{"formula": "CsTbZnSe3", "sg": "Cmcm", "case": "Cs-on-Tb antisite defect", "xc": "r²SCAN+rVV10 with HSE06 band edges", "remark": "further charges may be stable", "unpaired electron count excluding 4f shells at charge 0": 0.00, "unpaired electron count excluding 4f shells at charge -1": 1, "unpaired electron count excluding 4f shells at charge -2": 0.00}